Simulation summary

PBEsol+DMFT gives CrPt2Cd [P4/mmm] a calculated band gap of 0.0 eV.
DD-RSH-CAM gives C5H4As2O3Se2 [P-1] (2 GPa) a calculated band gap of 3.0 eV.
hybrid DFT (HSE06) gives Mg2HgZnS4 [I-42m] a calculated band gap of 2.8 eV.
hybrid DFT (HSE06) predicts that RbCuScF6 [P312] has a calculated band gap of 0.0 eV.
DFT (r2SCAN) predicts that Cr4AgZnSe8 [F-43m] has a calculated band gap of 0.0 eV.
PBEsol+D3(BJ) gives In6P2As3Sb [Pmm2] a calculated band gap of 0.0 eV.
hybrid DFT (HSE06) predicts that Ba7BiSe5 [Cmcm] has a calculated band gap of 0.1 eV.
HSE06+D3 gives In2TeS4 [C2/m] a calculated band gap of 1.7 eV.
DFT (r2SCAN) gives Ba4AlIr2O10 [Cmc2_1] a calculated band gap of 0.1 eV.
r2SCAN+rVV10 gives Fr2Mg3S4 [Ibam] a calculated band gap of 3.8 eV.
HLE16 predicts that the (1 0 0) surface plane of In5P4As [I-4] (9.3 Å thick film) has a calculated band gap of 1.3 eV.
SOGGA predicts that Co3Ag2Cu2 [C2/m] has a calculated band gap of 0.0 eV.